Simulation summary

Task: estimate the r2SCAN+rVV10 result for K₃OCl [Pnma, No. 62].
Answer: shear modulus 10.0 GPa, Young's modulus 26.4 GPa, Poisson ratio 0.32, density 2.14 g/cm³, hydrostatic bulk modulus 24.7 GPa and universal anisotropy index 0.42

Task: estimate the r2SCAN meta-GGA result for Ba2Bi2O2S3 [C2/m].
Answer: lattice constant a 13.70 Å, lattice constant b 4.080 Å, lattice constant c 9.836 Å, density 6.062 g/cm³, mean distance to the nearest neighbour 2.441 Å and β of the conventional cell 125.1 °